1. MnAu4 (#71): r2SCAN density of electronic states at εF 0.26 per eV per atom
2. Ru2Zn2Ge (#127): r2SCAN density of electronic states at εF 0.54 per eV per atom
3. Ag4MgPd3O8 (#12): r2SCAN density of electronic states at εF 0.27 per eV per atom
4. Ce2AuSi3 (#187): r2SCAN density of electronic states at εF 1.01 per eV per atom
5. inverse Heusler Fe2CuAl: r2SCAN density of electronic states at εF 0.47 per eV per atom
6. YSc5Pd6 (Cmmm): r2SCAN density of electronic states at εF 0.61 per eV per atom
7. ScZr4Ru5 (#123): r2SCAN density of electronic states at εF 0.26 per eV per atom
8. ScMgIn2 (#123): r2SCAN density of electronic states at εF 0.31 per eV per atom
9. Mn4Co11Ga5 (#166): r2SCAN density of electronic states at εF 0.44 per eV per atom
10. TmRhAl (#62): r2SCAN density of electronic states at εF 0.49 per eV per atom
11. La3Ga4Si6 (#164): r2SCAN density of electronic states at εF 0.44 per eV per atom
12. YAu2In (#194): r2SCAN density of electronic states at εF 0.46 per eV per atom
13. Y3RhAg2 (#164): r2SCAN density of electronic states at εF 0.70 per eV per atom
14. Nb4GeC2P (P-6m2): r2SCAN density of electronic states at εF 0.35 per eV per atom
15. NaAg2IrBr8 (#2): r2SCAN+rVV10 density of electronic states at εF 0.23 per eV per atom
16. Mn2Ru (#227): r2SCAN density of electronic states at εF 1.08 per eV per atom